## TiNb2C2 (C2/c)
r2SCAN meta-GGA results
optical absorption per unit volume of a small spherical particle in water between 400 and 700 nm: 15 μm²/μm³
optical absorption per unit volume of a small spherical particle in water between 700 and 1350 nm: 5.0 μm²/μm³

## AgPd(BF4)2 (C2/m)
HSE06 hybrid DFT results
max. abs. magnetic moment per Pd atom (within atomic spheres): 0.80 Bohr magnetons

## tetragonal Na₄LiC₂N₇ (I4/mmm)
r2SCAN meta-GGA results
crystal density: 2.16 g/cm3
energy above the lowest-energy combination of other phases: 11 meV per atom
E_coh: 4.38 eV atom⁻¹

## cubic perovskite cesium calcium chloride
rVV10 results
computed energy gap: 5.1 eV

## tetragonal ZnKRbF₄ (I4mm)
r2SCAN meta-GGA results
computed energy gap: 5.1 eV

## orthorhombic Ir₃TaZr₂ (Immm)
r2SCAN meta-GGA results
DOS at E_F with SOC: 0.32 per eV per atom
E_coh with spin-orbit coupling: 7.19 eV atom⁻¹

## tetragonal ZnBeGe₂As₄ (I-42m)
r2SCAN with spin–orbit coupling results
remark: The undoped crystal's own electrons and holes change the coefficient by 10 μV/K or more up to 10¹⁹ per cm³ at 300 K, up to 10²⁰ at 600 K and up to 10²⁰ at 900 K, and the second set's often at heavier doping and lower temperature too. Those values, of which some even have their sign reversed, hang on the gap, and on giving electrons and holes the same relaxation time. r2SCAN can close a real gap. HSE06 gives these bands a gap of 0.37 eV
S (undoped, 300 K): -71 uV/K
S (undoped, 600 K): -58 uV/K
S (undoped, 900 K): -49 uV/K

## ZnRh3O6 (Cmmm)
r2SCAN meta-GGA results
ε_2 at 3 eV excluding the intraband (Drude) term: 8.4
ε_2 at 5 eV excluding the intraband (Drude) term: 6.5

## enargite-type copper thiophosphate
r2SCAN+D3(BJ) results
minimum optical phonon frequency ω_min at the Γ point (imaginary modes negative): 67.62 1/cm
mean high-frequency relative permittivity: 8.676
isotropically averaged refractive index n(λ → ∞): 2.946

## monoclinic Ga₂PbBr₈ (C2/m)
r2SCAN shifted to the HSE06 gap with spin–orbit coupling results
long-wavelength index of refraction: 1.94
optical permittivity ε_opt: 3.75
index of refraction at 589 nm: 2.00
birefringence Δn at long wavelengths: 0.107
birefringence Δn at 589 nm: 0.125
V-number: 18

## Ga3AlP4 (I-42m)
r2SCAN meta-GGA results
vibrational Helmholtz free energy at 50 K: 49 meV per atom
vibrational Helmholtz free energy at 100 K: 47 meV per atom
vibrational Helmholtz free energy at 200 K: 35 meV per atom
vibrational Helmholtz free energy at 298 K: 14 meV per atom
vibrational Helmholtz free energy at 600 K: -89 meV per atom
vibrational Helmholtz free energy at 1000 K: -283 meV per atom

## triclinic tin(IV) iodate (P-1), chlorine atom occupying an oxygen lattice site, site 2i at 0.27 0.14 0.55, in equilibrium with the phases into which the crystal would decompose
r2SCAN+rVV10 with HSE06 band edges results
formation energy at the VBM for charge state +1: -0.04 eV
formation energy at the VBM for charge state 0: 2.82 eV
formation energy at the VBM for charge state -1: 5.09 eV

## orthorhombic boron nitride (Fmm2)
HSE06+BSE results
binding energy of the lowest zero-momentum exciton: 0.904 eV
photon energy of the first optically allowed exciton resonance: 4.998 eV
refractive index n at 589 nm with electron-hole interaction: 2.133
lab value: BN (hBN, P63/mmc): exciton binding energy 149 meV (single crystal, optical absorption and cathodoluminescence); BN (phase not stated): refractive index 2.117 (at 589 nm, cation coordination 4, mean if anisotropic)

## orthorhombic Co₅Hf₂B₄ (Fmmm)
r2SCAN meta-GGA results
ρλ along the worst axis: 25.2 ×10⁻¹⁶ Ω m²

## B1 zinc(II) oxide, +1% uniaxial strain along [001]
PET-OMat-S (machine-learned potential) results
minimum optical phonon frequency ω_min at the Γ point (imaginary modes negative): 175.2 1/cm

## monoclinic InLaBa₂Se₄ (P2/m)
r2SCAN+rVV10 results
remark: without LO-TO splitting
highest phonon wavenumber at q = 0 (without LO–TO splitting): 151 1/cm

## orthorhombic potassium selenide (Pnma)
r2SCAN+rVV10 results
computed smallest direct gap: 2.54 eV

## K2Mg(NH2)4 (P21/c), electrons
HSE06 with spin–orbit coupling results
maximum S²σ/τ at room temperature: 2.8 ×10¹⁰ W/(m K² s)
maximum S²σ/τ at 600 K: 8.0 ×10¹⁰ W/(m K² s)
maximum S²σ/τ at 900 K: 14 ×10¹⁰ W/(m K² s)

## non-crystalline Ge₂₈Se₃₉Te₃₃
r2SCAN meta-GGA results
remark: a learned potential made the glass
static dielectric constant: 14.143

## Ca6Mg3Al (P21/m)
r2SCAN meta-GGA results
ρλ along the worst axis: 36.9 ×10⁻¹⁶ Ω m²

## Zr3Al (Pm-3n)
r2SCAN meta-GGA results
ε′(633 nm): -8.2
imaginary dielectric function ε_2(633 nm): 25

## Mg2AuAl (P63/mmc)
r2SCAN meta-GGA results
unscreened plasma energy of the conduction electrons: 4.93 eV
minimum principal-axis bare plasma energy ħω_p,min: 3.24 eV
first (lowest) plasmon energy: 13.61 eV
solar energy absorption of an opaque layer: 43 %
luminous transmittance of a 10 nm thick film: 13 %
spectral extent of optical hyperbolicity: 0.24 eV

## orthorhombic Au₃Y (Pmmn)
r2SCAN meta-GGA results
mean atomic volume: 20 Å³ per atom

## monoclinic InHf (C2/m)
r2SCAN meta-GGA results
density of electronic states at ε_F: 0.50 per eV per atom

## orthorhombic Al₅GaRu₆ (Immm), 99Ru Mössbauer spectrum
r2SCAN meta-GGA results
mean isomer shift δ with respect to metallic ruthenium: -0.41 mm/s

## rhombohedral Al₄CdAs₄Se (R3m), arsenic on the selenium site, in the growth that favours it most
r2SCAN with HSE06 band edges results
remark: further charges may be stable
formation energy ΔE_f with the Fermi level at the center of the bandgap: 0.38 eV

## tetragonal GaAlSc₆O (P4/nmm)
OFR2 results
remark: doubtful: it includes the strain energy of another functional's geometry
ΔH_f: -1.0 eV atom⁻¹

## monoclinic RePb₂O₅ (P2/c)
HSE06 hybrid DFT results
max. abs. magnetic moment per Re atom (within atomic spheres): 0.38 Bohr magnetons

## α-aluminium oxide, zinc atom occupying an aluminum lattice site adjacent to a zirconium atom occupying an aluminum lattice site
HSE06 hybrid DFT results
remark: Zn_Al–Zr_Al(-3) has rearranged away from the named sites; some electrons of Zn_Al–Zr_Al(-3) may be the host's own
defect magnetic moment μ in the q = -3 state: 1 Bohr magnetons

## trigonal BaMg₂Bi₂(0001)/hexagonal BeO(11-20) heterojunction
r2SCAN+rVV10 with HSE06 band edges results
ΔE_v (BaMg₂Bi₂ relative to BeO): 5.78 eV
ΔE_c (BaMg₂Bi₂ relative to BeO): -3.24 eV

## GdRuC2 (Cmcm)
r2SCAN meta-GGA results
unscreened plasma energy of the conduction electrons: 4.01 eV
minimum principal-axis bare plasma energy ħω_p,min: 1.71 eV
first (lowest) plasmon energy: 14.66 eV
solar energy absorption of an opaque layer: 50 %
luminous transmittance of a 10 nm thick film: 27 %
spectral extent of optical hyperbolicity: 0.15 eV

## rhombohedral AuLuO₂ (R-3m)
r2SCAN meta-GGA results
magnetic moment: 0.0 μB/atom